DFT results

A H interstitial defect (H_i) in trigonal BiSiTe3 (P-31m) was studied in r2SCAN+rVV10 with HSE06 band edges, where its (+1/-1) CTL above the VBM equals 0.38 eV and its (+1/-1) CTL below the CBM equals 0.80 eV. Within r2SCAN meta-GGA, the (011) surface of Ba2Ca(HPO4)2(H2PO4)2 (P21/c) (ending in H (out of BaHO2) over BaO2 (out of BaHO2) and HO, from the bulk band edges) is found to have a CBM depth below vacuum of 0.38 eV. Within r2SCAN meta-GGA, VW2Mo3 (Cmmm) is found to have a stiffness coefficient c44 of 108 GPa, a stiffness coefficient c55 of 164 GPa and a stiffness coefficient c66 of 105 GPa. Within r2SCAN+rVV10 with HSE06 band edges, a Sn atom occupying a Bi lattice site (SnBi) in orthorhombic Ba2BiInSe5 (Cmc2_1) is found to have an emission linewidth at room temperature for hole capture by the -1 charge state of 0.35 eV.